DFT results

At the DFT-PBEsol level, CuIrRhSn [F4̄3m] shows a magnetic moment of 0.00 μB/formula unit.
According to r²SCAN+rVV10, Te₃Zr [P2₁/m] has a magnetic moment of 0.00 μB/formula unit.
According to DFT-r2SCAN, CdZn(CO3)2 [R-3] has a magnetic moment of 0.00 μB/formula unit.
At the DFT-r2SCAN level, Al₂F₆MoNa [Fm3̄m] (remark: another spin order may be lower) shows a magnetic moment of 3.0 μB/formula unit.
At the r²SCAN+U level, Ga₇Mo₈O₃₂V [Fmm2] (remark: the magnetic order is undecided) shows a magnetic moment of 4.00 μB/formula unit.
According to DFT-r2SCAN, C₂NbTa [I4₁/amd] has a magnetic moment of 0.00 μB/formula unit.
According to DFT-r2SCAN, Y5Mg24 [I-43m] has a magnetic moment of 0.00 μB/formula unit.
At the r²SCAN+rVV10 level, At₂Hg₃Te₂ [I2₁2₁2₁] shows a magnetic moment of 0.00 μB/formula unit.